When triclinic Nb12Li7N24 (P-1, #2) is calculated with hybrid DFT (HSE06), the formation energy is -0.52 eV per atom. We ran DFT (r2SCAN) on cubic Cu6MgY12 (Im-3, #204) and found that its formation energy is -0.15 eV per atom. When tetragonal Mn2HfAsP (P4/nmm, #129) is calculated with DFT (PBEsol), the formation energy is -0.64 eV per atom. We ran r²SCAN+rVV10 on NbVO5 (Pnma) (remark: doubtful: it includes the strain energy of another functional's geometry) and found that its formation energy is -2.72 eV per atom. We ran DFT (r2SCAN) on La2Au6Sn (P-3m1) and found that its formation energy is -0.69 eV per atom. We ran r²SCAN+rVV10 on Ba6Au3IBr2 (C2/m) and found that its formation energy is -1.29 eV per atom. When β-MoB2 (R-3m) is calculated with r²SCAN-L, the formation energy is -0.41 eV per atom. Experiment gives MoB2 (phase not stated) a formation enthalpy of -23 kcal/mol (298 K). We ran r²SCAN+U+rVV10 on BaMnBr6 (C2/c) and found that its formation energy is -1.35 eV per atom.